First-principles data

Cu2Zn3(SO4)2(OH)6·4H2O (space group P-1) by r2SCAN+U => V$_{zz}$(S) 0.70 ×10²¹ V/m², EFG asymmetry parameter η at the S site 0.84, magnitude of the S quadrupole coupling constant 1.17 MHz, highest-frequency S NQR line 0.648 MHz
PtSnBi$_3$ (space group C2/m) by r2SCAN+rVV10 => V$_{zz}$(Sn) 24.9 ×10²¹ V/m², EFG asymmetry parameter η at the Sn site 0.06
Ag$_3$BiF$_6$ (space group P2$_1$/c) by DFT-r2SCAN => V$_{zz}$(Bi) 6.50 ×10²¹ V/m², EFG asymmetry parameter η at the Bi site 0.50, magnitude of the Bi quadrupole coupling constant 66.4 MHz, highest-frequency Bi NQR line 10.8 MHz
V$_3$RuRh$_6$ (space group P2$_1$/m) by DFT-r2SCAN => V$_{zz}$(Ru) -2.89 ×10²¹ V/m², EFG asymmetry parameter η at the Ru site 0.67, magnitude of the Ru quadrupole coupling constant 32.1 MHz, highest-frequency Ru NQR line 8.98 MHz
NiTeSe4 (space group C2/m) by r2SCAN+rVV10 => V$_{zz}$(Ni) -0.65 ×10²¹ V/m², EFG asymmetry parameter η at the Ni site 0.60, magnitude of the Ni quadrupole coupling constant 2.54 MHz, highest-frequency Ni NQR line 1.35 MHz, V$_{zz}$(Te) 8.75 ×10²¹ V/m², EFG asymmetry parameter η at the Te site 0.14
Pt$_6$ZnSn (space group P4/mmm) by DFT-r2SCAN => V$_{zz}$(Zn) -0.09 ×10²¹ V/m², EFG asymmetry parameter η at the Zn site 0.00, magnitude of the Zn quadrupole coupling constant 0.266 MHz, highest-frequency Zn NQR line 0.080 MHz, V$_{zz}$(Sn) 2.04 ×10²¹ V/m², EFG asymmetry parameter η at the Sn site 0.00
Y$_4$NiMn$_3$O$_{12}$ (space group P-1) by r2SCAN+U => V$_{zz}$(Ni) -3.25 ×10²¹ V/m², EFG asymmetry parameter η at the Ni site 0.85, magnitude of the Ni quadrupole coupling constant 12.7 MHz, highest-frequency Ni NQR line 7.09 MHz
LaY$_2$Co$_2$ (space group C2/c) by DFT-r2SCAN => V$_{zz}$(La) -5.15 ×10²¹ V/m², EFG asymmetry parameter η at the La site 0.08, magnitude of the La quadrupole coupling constant 25.7 MHz, highest-frequency La NQR line 5.50 MHz, V$_{zz}$(Y) -5.40 ×10²¹ V/m², EFG asymmetry parameter η at the Y site 0.30
Bi$_3$GaSe$_6$ (space group Cmc2$_1$) by r2SCAN+rVV10 => V$_{zz}$(Ga) -3.20 ×10²¹ V/m², EFG asymmetry parameter η at the Ga site 0.07, magnitude of the Ga quadrupole coupling constant 13.2 MHz, highest-frequency Ga NQR line 6.62 MHz
Cu$_2$C$_2$N$_3$H$_2$Br$_2$ (space group C2/c) by DFT-r2SCAN => V$_{zz}$(C) -2.12 ×10²¹ V/m², EFG asymmetry parameter η at the C site 0.45, V$_{zz}$(H) 2.91 ×10²¹ V/m², EFG asymmetry parameter η at the H site 0.09, magnitude of the H quadrupole coupling constant 0.201 MHz, highest-frequency H NQR line 0.156 MHz
Hf2TiFe3 (space group P4/mmm) by DFT-r2SCAN => V$_{zz}$(Hf) -0.42 ×10²¹ V/m², EFG asymmetry parameter η at the Hf site 0.00, magnitude of the Hf quadrupole coupling constant 34.2 MHz, highest-frequency Hf NQR line 7.33 MHz, V$_{zz}$(Ti) 0.07 ×10²¹ V/m², EFG asymmetry parameter η at the Ti site 0.00
Ti$_6$PdPt (space group Pm-3) by DFT-r2SCAN => V$_{zz}$(Ti) 4.74 ×10²¹ V/m², EFG asymmetry parameter η at the Ti site 0.20, magnitude of the Ti quadrupole coupling constant 28.3 MHz, highest-frequency Ti NQR line 6.04 MHz, V$_{zz}$(Pd) 0.52 ×10²¹ V/m², EFG asymmetry parameter η at the Pd site 0.41
PN$_4$H$_8$Cl (space group Pbcn) by r2SCAN+rVV10 => V$_{zz}$(P) 1.73 ×10²¹ V/m², EFG asymmetry parameter η at the P site 0.07, V$_{zz}$(Cl) 1.03 ×10²¹ V/m², EFG asymmetry parameter η at the Cl site 0.92, magnitude of the Cl quadrupole coupling constant 2.03 MHz, highest-frequency Cl NQR line 1.15 MHz
LaRhIrGa$_2$ (space group I-4m2) by DFT-r2SCAN => V$_{zz}$(La) -17.0 ×10²¹ V/m², EFG asymmetry parameter η at the La site 0.00, magnitude of the La quadrupole coupling constant 84.8 MHz, highest-frequency La NQR line 18.2 MHz, V$_{zz}$(Rh) 3.83 ×10²¹ V/m², EFG asymmetry parameter η at the Rh site 0.00
Ag$_3$Zn$_2$ (space group Immm) by DFT-r2SCAN => V$_{zz}$(Zn) 0.57 ×10²¹ V/m², EFG asymmetry parameter η at the Zn site 0.29, magnitude of the Zn quadrupole coupling constant 1.67 MHz, highest-frequency Zn NQR line 0.493 MHz
La$_3$Cu$_2$In$_4$ (space group C2/m) by DFT-r2SCAN => V$_{zz}$(Cu) 6.72 ×10²¹ V/m², EFG asymmetry parameter η at the Cu site 0.12, magnitude of the Cu quadrupole coupling constant 35.7 MHz, highest-frequency Cu NQR line 17.9 MHz
BaPt$_6$Ga$_4$ (space group P-6m2) by DFT-r2SCAN => V$_{zz}$(Ba) -3.28 ×10²¹ V/m², EFG asymmetry parameter η at the Ba site 0.00, magnitude of the Ba quadrupole coupling constant 18.7 MHz, highest-frequency Ba NQR line 9.35 MHz
ZnRhSnS4 (space group Imma) by DFT-r2SCAN => V$_{zz}$(Sn) -6.45 ×10²¹ V/m², EFG asymmetry parameter η at the Sn site 0.01
Hg$_3$Cd$_3$P$_2$Cl$_6$ (space group P-3m1) by r2SCAN+rVV10 => V$_{zz}$(P) -0.67 ×10²¹ V/m², EFG asymmetry parameter η at the P site 0.00, V$_{zz}$(Cl) 7.52 ×10²¹ V/m², EFG asymmetry parameter η at the Cl site 0.94, magnitude of the Cl quadrupole coupling constant 14.9 MHz, highest-frequency Cl NQR line 8.45 MHz
VRh6Ga (space group P4/mmm) by DFT-r2SCAN => V$_{zz}$(V) -0.20 ×10²¹ V/m², EFG asymmetry parameter η at the V site 0.00, magnitude of the V quadrupole coupling constant 0.253 MHz, highest-frequency V NQR line 0.054 MHz, V$_{zz}$(Ga) 0.98 ×10²¹ V/m², EFG asymmetry parameter η at the Ga site 0.00
FePt9Al2 (space group P4/mmm) by DFT-r2SCAN => V$_{zz}$(Fe) -0.89 ×10²¹ V/m², EFG asymmetry parameter η at the Fe site 0.24, V$_{zz}$(Al) -0.03 ×10²¹ V/m²
BaSrRu$_2$O$_8$ (space group R-3) by DFT-r2SCAN => V$_{zz}$(Ba) -12.6 ×10²¹ V/m², EFG asymmetry parameter η at the Ba site 0.00, magnitude of the Ba quadrupole coupling constant 72.0 MHz, highest-frequency Ba NQR line 36.0 MHz, V$_{zz}$(Sr) 0.30 ×10²¹ V/m², EFG asymmetry parameter η at the Sr site 0.00
Ta3Pd2 (space group I4/mmm) by DFT-r2SCAN => V$_{zz}$(Pd) -8.67 ×10²¹ V/m², EFG asymmetry parameter η at the Pd site 0.00, magnitude of the Pd quadrupole coupling constant 138 MHz, highest-frequency Pd NQR line 41.5 MHz
TiPt$_2$Zn (space group Pmmn) by DFT-r2SCAN => V$_{zz}$(Ti) 0.56 ×10²¹ V/m², EFG asymmetry parameter η at the Ti site 0.64, magnitude of the Ti quadrupole coupling constant 3.36 MHz, highest-frequency Ti NQR line 0.690 MHz, V$_{zz}$(Zn) 1.18 ×10²¹ V/m², EFG asymmetry parameter η at the Zn site 0.56
TaV$_2$Sb (space group P4$_2$/mmc) by DFT-r2SCAN => V$_{zz}$(Ta) -5.13 ×10²¹ V/m², EFG asymmetry parameter η at the Ta site 0.09, magnitude of the Ta quadrupole coupling constant 393 MHz, highest-frequency Ta NQR line 84.2 MHz, V$_{zz}$(V) -2.47 ×10²¹ V/m², EFG asymmetry parameter η at the V site 0.99
MnZn4Po5 (space group I-4) by r2SCAN+rVV10 => V$_{zz}$(Mn) -0.135 ×10²¹ V/m², EFG asymmetry parameter η at the Mn site 0.00, magnitude of the Mn quadrupole coupling constant 1.07 MHz, highest-frequency Mn NQR line 0.322 MHz, V$_{zz}$(Zn) -0.26 ×10²¹ V/m², EFG asymmetry parameter η at the Zn site 0.51
K₃LuAs₂ (space group Ibam) by r2SCAN+rVV10 => V$_{zz}$(Lu) -12.8 ×10²¹ V/m², EFG asymmetry parameter η at the Lu site 0.16, magnitude of the Lu quadrupole coupling constant 1083 MHz, highest-frequency Lu NQR line 232 MHz, V$_{zz}$(As) 4.92 ×10²¹ V/m², EFG asymmetry parameter η at the As site 0.00
In3TeSe3 (space group R-3) by r2SCAN+rVV10 => V$_{zz}$(Se) -6.19 ×10²¹ V/m², EFG asymmetry parameter η at the Se site 0.09
Cd$_4$CrPaO$_8$ (space group R3m) by r2SCAN+U => V$_{zz}$(Cr) -0.198 ×10²¹ V/m², EFG asymmetry parameter η at the Cr site 0.00, magnitude of the Cr quadrupole coupling constant 0.717 MHz, highest-frequency Cr NQR line 0.359 MHz
Rb$_3$GdSi$_2$O$_7$ (space group P6$_3$/mmc) by DFT-r2SCAN => V$_{zz}$(Gd) 0.41 ×10²¹ V/m², EFG asymmetry parameter η at the Gd site 0.00, magnitude of the Gd quadrupole coupling constant 12.7 MHz, highest-frequency Gd NQR line 6.33 MHz, V$_{zz}$(Si) 2.71 ×10²¹ V/m², EFG asymmetry parameter η at the Si site 0.00
C10H28Co2N2O18 (space group P-1) by r2SCAN+U+rVV10 => V$_{zz}$(N) 4.00 ×10²¹ V/m², EFG asymmetry parameter η at the N site 0.06, magnitude of the N quadrupole coupling constant 1.98 MHz, highest-frequency N NQR line 1.51 MHz, V$_{zz}$(Co) -12.2 ×10²¹ V/m², EFG asymmetry parameter η at the Co site 0.52
KCuThS$_3$ (space group Cmcm) by DFT-r2SCAN => V$_{zz}$(K) 0.43 ×10²¹ V/m², EFG asymmetry parameter η at the K site 0.96, magnitude of the K quadrupole coupling constant 0.627 MHz, highest-frequency K NQR line 0.359 MHz, V$_{zz}$(Cu) -1.00 ×10²¹ V/m², EFG asymmetry parameter η at the Cu site 0.26